Simulation summary

Tm2Re3Si5 (P4/mnc) by r2SCAN => 5d orbital population per Tm atom (occupied states) 2.3, band center ε_5d − E<sub>F</sub> of occupied Tm states -3.19 eV, 5d orbital population per Re atom (occupied states) 6.3, band center ε_5d − E<sub>F</sub> of occupied Re states -2.92 eV, 3p orbital population per Si atom (occupied states) 2.8, band center ε_3p − E<sub>F</sub> of occupied Si states -4.23 eV
Cs2Ag2TiSe4 (C222) by r2SCAN+rVV10 => E_above_hull 0.0 meV per atom, cohesion energy 3.73 eV atom⁻¹, ρ 5.19 g/cc
InAl<sub>3</sub>As<sub>3</sub>Sb (P3m1, trigonal) by PET-OMat-S (machine-learned potential) => compression modulus 55 GPa
Ca3Ru2O7 (Cmc21), neutral Ru vacancy, Ru-rich by r2SCAN => defect formation enthalpy ΔH<sub>f</sub> 1.8 eV
La<sub>4</sub>CoAu (C2/c, monoclinic) by r2SCAN => 5d orbital population per Au atom (occupied states) 9.5, band center ε_5d − E<sub>F</sub> of occupied Au states -5.13 eV
Mg<sub>4</sub>In<sub>2</sub>Ga (Immm, orthorhombic) by r2SCAN => 5s orbital population per In atom (occupied states) 1.4, band center ε_5s − E<sub>F</sub> of occupied In states -5.33 eV, 5p orbital population per In atom (occupied states) 2.7, band center ε_5p − E<sub>F</sub> of occupied In states -3.13 eV, 4s orbital population per Ga atom (occupied states) 1.6, band center ε_4s − E<sub>F</sub> of occupied Ga states -6.40 eV
Ti3Zn2In (Cmmm) by PBEsol+DMFT => maximum dynamically screened moment of a d shell in the paramagnetic state 0.497 μ_B, maximum instantaneous local moment of a d shell 1.753 μ_B, mass enhancement m*/m 1.538
RbCeCuSe3 (Cmcm) by HSE06 => calculated VBM–CBM gap 1.6 eV
Na5Nd4Si4O16F (I-4) by r2SCAN (remark: without LO-TO splitting) => highest phonon wavenumber at q = 0 (without LO–TO splitting) 960 cm⁻¹
orthorhombic CaTiO3 (Pnma) by r2SCAN => lattice contribution to the thermal conductivity at room temperature, maximized over direction (Boltzmann equation, r2SCAN functional) 3.41 W m-1 K-1
Cd2UO5 (C2/c), at 300 K by r2SCAN => frequency ω at which the normalized cumulative κ<sub>L</sub> of 100 nm grains reaches 50% 64 cm⁻¹, frequency ω at which the normalized cumulative κ<sub>L</sub> of 100 nm grains reaches 90% 523 cm⁻¹
Cm<sub>2</sub>O<sub>2</sub>S (P-3m1, trigonal) by r2SCAN => heat of formation -3.3 eV atom⁻¹
SiO2 (Cc), holes by HSE06+SOC => thermopower S with 1e+18 carriers/cm³ at 900 K 826 uV/K, thermopower S with 1e+19 carriers/cm³ at 900 K 628 uV/K, thermopower S with 1e+20 carriers/cm³ at 900 K 429 uV/K, thermopower S with 1e+21 carriers/cm³ at 900 K 230 uV/K
Zr<sub>3</sub>TiIn (Cmcm, orthorhombic) by r2SCAN => real permittivity ε′ at 633 nm -4.0, ε<sub>2</sub> at 633 nm 22
Mn<sub>2</sub>Ir<sub>2</sub>Co<sub>2</sub>GaSi (P-4m2, tetragonal), (001) plane strained biaxially by +1.5% by HSE06 => electronic DOS in a window of about ±0.2 eV centered on the Fermi energy 0.314 states/eV per atom, spin polarization near the Fermi level -11.43 %, highest spin moment of any atom 3.915 μ_B, strain energy per atom 4.243 meV per atom, mean in-plane stress (negative in compression) 3.477 GPa
rocksalt CaO, silicon on the oxygen site, 1-in-16 replacement by MS1 (remark: doubtful: it includes the strain energy of another functional's geometry) => energy of substitution 11.0 eV
Y<sub>3</sub>CuSiSe<sub>7</sub> (P6<sub>3</sub>, hexagonal) by HSE06 => V/N 23 A^3/atom
Cu2MnGaSe4 (I-4) by r2SCAN+SOC => magneto-crystalline anisotropy energy density K<sub>MCA</sub> -0.12 MJ/m³, magnetocrystalline energy -0.13 meV per magnetic atom, μ₀M_spin 0.26 T
PbGe<sub>2</sub>Si<sub>2</sub> (Imm2, orthorhombic), constrained to the SnGe<sub>2</sub>Si<sub>2</sub> lattice by PET-OMAD-S (machine-learned potential) => lowest optical phonon frequency at Γ (imaginary shown as negative) 28.01 cm⁻¹
MgTcBr<sub>6</sub> (P-31m, trigonal) by r2SCAN+rVV10 => heat of formation -1.0 eV atom⁻¹
MgVGe (P4/nmm, tetragonal), external pressure of 4 GPa by PBEsol => lowest optical phonon frequency at Γ (imaginary shown as negative) 132.0 cm⁻¹
Nb<sub>2</sub>WB<sub>6</sub> (R-3m, rhombohedral), constrained to the Mo<sub>2</sub>WB<sub>6</sub> lattice by r2SCAN => lowest optical phonon frequency at Γ (imaginary shown as negative) 104.5 cm⁻¹
VSn<sub>4</sub>S<sub>6</sub>Se<sub>4</sub> (P3m1, trigonal) by optB88-vdW (remark: doubtful: it includes the strain energy of another functional's geometry) => heat of formation -0.5 eV atom⁻¹
B0.964Ga0.036As (F-43m), random alloy by HSE06 => calculated VBM–CBM gap 1.8 eV
GaScO<sub>3</sub> (R3m, rhombohedral), constrained to the GaAlO<sub>3</sub> lattice by SCAN => calculated minimum direct energy gap 3.682 eV
Ti<sub>3</sub>MoGa (Cmcm, orthorhombic) by r2SCAN => V/N 16 A^3/atom
Fm-3m NaBr(100)/I-4 ZnIn<sub>2</sub>Se<sub>4</sub>(001) junction, coincidence cell 2 by r2SCAN+rVV10 => work of interfacial separation 0.446 J/m², smallest cross-interface atomic separation 2.84 Å, interfacial dipole -0.765 eV
YNiB<sub>2</sub> (Amm2, orthorhombic) by PBEsol => lowest optical phonon frequency at Γ (imaginary shown as negative) 146.5 cm⁻¹
Au<sub>8</sub>Zn<sub>2</sub>Ga (C2/m, monoclinic) by r2SCAN => absolute value of eQV_zz/h at the gallium nucleus 32.5 MHz, Ga NQR frequency ν<sub>NQR</sub> (highest line) 18.5 MHz
MgCo<sub>2</sub>NiC (P4/mmm, tetragonal) by r2SCAN => spectral width of the hyperbolic regime 0.00 eV, mean ε2 over 800–2500 nm (interband only, no Drude term) 31
SrCo2GeP (I4mm), (100) surface, 3.8 Å film by PBEsol+DMFT => calculated VBM–CBM gap 0.0 eV
Co<sub>4</sub>PtNi<sub>8</sub> (C2/m, monoclinic) by r2SCAN => V/N 11 A^3/atom